Calculated properties

According to r2SCAN, the point defect Beᵢ in Ni₅Ge₃ (space group C2/c) (remark: with one Ni atom pushed out of its site, with the framework broken) has a Be–host binding energy for a single guest atom of -0.34 eV.